Calculated properties

compound  symmetry  case  method  result
Ga2GeO4  Ama2  at 600 K  r2SCAN  cubic forces at classical thermal displacements percent of harmonic 24; four phonon percent of heat carrying phonons scattering 41; tunnelling percent of conductivity 23
Au₃Y₃Sb₄  I4̄3d  600 K  r2SCAN  cubic forces at classical thermal displacements percent of harmonic 28; four phonon percent of heat carrying phonons scattering 10; tunnelling percent of conductivity 21
ordered Ga₀.₈₇₅Al₀.₁₂₅As  F4̄3m  600 K  r2SCAN  cubic forces at classical thermal displacements percent of harmonic 23; four phonon percent of heat carrying phonons scattering 16
SnHgTlKTe₄  I222  300 K  r2SCAN+rVV10  cubic forces at classical thermal displacements percent of harmonic 24; four phonon percent of heat carrying phonons scattering 23; tunnelling percent of conductivity 19
InCdPS  R3m  600 K  r2SCAN+rVV10  cubic forces at classical thermal displacements percent of harmonic 28; four phonon percent of heat carrying phonons scattering 38; tunnelling percent of conductivity 1
hexagonal NiSe  P63/mmc  at 300 K  r2SCAN  cubic forces at classical thermal displacements percent of harmonic 20; four phonon percent of heat carrying phonons scattering 15; tunnelling percent of conductivity 3
La2SiO5  P21/c  at 300 K  r2SCAN  cubic forces at classical thermal displacements percent of harmonic 14; four phonon percent of heat carrying phonons scattering 6; tunnelling percent of conductivity 21
NiTi₃V₂P₆O₂₄  R3  300 K  r2SCAN+U  cubic forces at classical thermal displacements percent of harmonic 13; four phonon percent of heat carrying phonons scattering 14; tunnelling percent of conductivity 17